DFT results

Bi2La4AsN2 [C2/m]
functional: r2SCAN+rVV10
volume of the conventional unit cell: 552.1 Å³
number of atoms in the cell: 18
volume per atom: 30.67 Å³

Ag3Cd2BiO6 [C2/m]
functional: DFT-LDA
unit cell volume: 367.1 Å³
number of atoms in the cell: 24
volume per atom: 15.29 Å³

nickel cobalt silicide NiCo2Si6 [P-3m1]
functional: r²SCAN
unit cell volume: 113.4 Å³
number of atoms in the cell: 9

USbS [P4/nmm]
functional: r²SCAN
volume of the conventional unit cell (6 atoms): 148.5 Å³
volume per atom: 24.75 Å³

Ca2V2O7 [P-1]
functional: GGA-PBEsol
conventional cell volume: 286.3 Å³
number of formula units Z: 2

barium chromium tantalum oxide Ba2CrTaO6 [Fm-3m]
functional: Hartree-Fock
remark: not the ground state
volume of the conventional unit cell (40 atoms): 539.1 Å³

TaTiGe2As2 [P4mm]
functional: HSE
volume of the conventional unit cell (Z = 1): 99.16 Å³

Ni(BF4)F [C2/c]
functional: r2SCAN+U
volume of the conventional unit cell: 324.0 Å³
number of formula units Z: 4

lithium zinc scandium oxide LiZn2ScO4 [I-42m]
functional: optB88-vdW
volume of the unit cell: 197.0 Å³
number of atoms in the cell: 16

barium carbonate (BaCO3) [R32]
functional: HSE
unit cell volume (hexagonal axes): 255.6 Å³
number of atoms in the cell: 15

Al8N4AsP3 [Cm]
functional: SevenNet-l3i5 (machine-learned potential)
volume of the conventional unit cell: 472.8 Å³
number of formula units Z: 2
volume per atom: 14.77 Å³

magnesium telluride (MgTe) [R3m]
functional: PET-OMat-S (machine-learned potential)
volume of the conventional unit cell (hexagonal axes): 621.5 Å³
number of formula units Z: 9
volume per atom: 34.53 Å³

Sr2RuH6 [Fm-3m]
functional: r²SCAN
unit cell volume (36 atoms): 438.2 Å³

Zr4MoGa3 [I4/mcm]
functional: GGA-PBEsol
unit cell volume (Z = 4): 583.1 Å³

cesium lithium uranium chloride CsLiUCl6 [P312]
functional: r2SCAN+U
cell volume (Z = 1): 313.0 Å³

Ru2La2Si2O [P-4m2]
functional: GGA-PBEsol
volume of the unit cell: 131.5 Å³
number of formula units Z: 1

scandium silver selenide ScAgSe2 [P3m1]
functional: SevenNet-l3i5+D3(BJ) (machine-learned potential)
volume of the unit cell: 92.98 Å³
number of atoms in the cell: 4

zincblende beryllium selenide
functional: PET-MAD-S 1.6 (machine-learned potential)
volume of the conventional unit cell: 137.7 Å³
number of atoms in the cell: 8

Cr-Ni-Ru-Rh compound CrNiRuRh [Pmmm]
functional: r²SCAN
volume of the conventional unit cell: 51.60 Å³
number of formula units Z: 1
volume per atom: 12.90 Å³

Ca3AlAsO3 [P63/mmc]
functional: BLYP
unit cell volume: 333.0 Å³
number of formula units Z: 2

K2Pb2Te3 [C2/c]
functional: r2SCAN+rVV10
unit-cell volume: 1085 Å³
number of formula units Z: 4

CuTiSiAs [P4/nmm]
functional: GGA-PBEsol
unit-cell volume (8 atoms): 113.4 Å³
volume per atom: 14.17 Å³

B19 IrW [Pmma]
functional: GGA-PBE
unit cell volume: 60.25 Å³
number of atoms in the cell: 4

Ce3La2CaSr2O12 [Amm2]
functional: r²SCAN
cell volume (40 atoms): 624.4 Å³
volume per atom: 15.61 Å³

strontium calcium zinc phosphide SrCaZnP2 [Cmc21]
functional: GGA-PBEsol
unit cell volume (Z = 4): 452.6 Å³

K6Mg3As4S13 [R3c]
functional: HSE
unit cell volume (hexagonal axes): 4430 Å³
number of formula units Z: 6

ZrHfGe2O8 [I-4m2]
functional: GGA-PBE
cell volume: 287.2 Å³
number of formula units Z: 2
volume per atom: 11.97 Å³

Ga(OH)2Cl [C2/m]
functional: r²SCAN
cell volume (Z = 4): 286.1 Å³

hafnium molybdenum carbide HfMo3C4 [Cmmm]
functional: HSE
volume of the conventional unit cell (16 atoms): 169.6 Å³

hafnium telluride Hf5Te4 [I4/m]
functional: GGA-PBEsol
cell volume (Z = 2): 419.3 Å³

Sr-Ag compound Sr2Ag [I4/mmm]
functional: BLYP
cell volume: 226.7 Å³
number of formula units Z: 2

Y-Sc-Ir compound Y2ScIr2 [C2/m]
functional: r²SCAN
unit cell volume: 437.4 Å³
number of formula units Z: 4